| Formula | Symmetry | Functional | Result |
|---|---|---|---|
| orthorhombic PtGd | Pnma | optB88-vdW | unit cell volume (Z = 4) 182.4 Å³ |
| In4NP2As | P3m1 | DFT-r2SCAN | unit cell volume (Z = 1) 189.6 Å³ |
| tetragonal HgNaCl | P4/nmm | r2SCAN+rVV10 | unit cell volume 146.8 Å³; number of formula units Z 2 |
| triclinic Ag<sub>2</sub>OF<sub>3</sub> | P-1 | r2SCAN+rVV10 | unit cell volume (Z = 2) 164.9 Å³ |
| cubic InCuPdZr | F-43m | MS-PBEl | unit cell volume (16 atoms) 273.3 Å³; volume per atom 17.08 Å³ |
| Al4BSb5 | Imm2 | SevenNet-0 (machine-learned potential) | unit cell volume (20 atoms) 547.6 Å³ |
| triclinic Pb<sub>7</sub>S<sub>5</sub>Se<sub>2</sub> | P-1 | SevenNet-l3i5 (machine-learned potential) | unit cell volume 391.1 Å³; number of atoms in the cell 14 |
| monoclinic tin(IV) selenate | C2/c | r2SCAN+rVV10 | unit cell volume 627.0 Å³; number of atoms in the cell 44 |
| tetragonal CoLaSi | P4/nmm | DFT-r2SCAN | unit cell volume (Z = 2) 121.4 Å³; volume per atom 20.23 Å³ |
| cubic thallium hexafluorosilicate | - | DFT-r2SCAN | unit cell volume 596.3 Å³; number of atoms in the cell 36 |
| trigonal Ag<sub>2</sub>TeI<sub>6</sub> | P-31m | PET-OMat-S+D3(BJ) (machine-learned potential) | unit cell volume 318.7 Å³; number of formula units Z 1 |
| monoclinic GaSAt | P2<sub>1</sub>/c | r2SCAN+rVV10 | unit cell volume (12 atoms) 360.6 Å³ |
| Ni3Pb2S2 | R-3m | DFT-r2SCAN | unit cell volume (hexagonal axes, Z = 3) 373.7 Å³ |
| monoclinic In<sub>3</sub>Sc<sub>6</sub>Cd<sub>2</sub>Mg | C2/m | mBEEF | unit cell volume 534.0 Å³; number of formula units Z 2 |
| tetragonal Ni<sub>3</sub>PtGe<sub>2</sub> | P4mm | MACE-MPA-0 (machine-learned potential) | unit cell volume 79.74 Å³; number of atoms in the cell 6 |
| TlGeI3 | R-3 | DFT-PBEsol | unit cell volume (hexagonal axes, Z = 6) 1185 Å³ |